Simulation summary

r2SCAN meta-GGA run on ErSi₂ (erbium disilicide) [Cmcm] finished: bare conduction-electron plasma energy E_p = 5.20 eV, minimum Drude plasma frequency over polarization directions = 2.77 eV, lowest-energy plasmon = 16.32 eV, solar absorptance of an opaque sample = 43 %, visible light transmission (VLT) through a 10 nm film = 32 %, width of the photon-energy range with hyperbolic dispersion = 0.00 eV